Simulation summary

When tetragonal Al2GeN4Zn (space group I-42m, tetragonal) (ion: Cu, by: interstitial, directions: 1) is calculated with a learned potential (on structures that it relaxed and DFT didn't), the ML-potential diffusion barrier for interstitial copper along the most favourable path is 1.42 eV.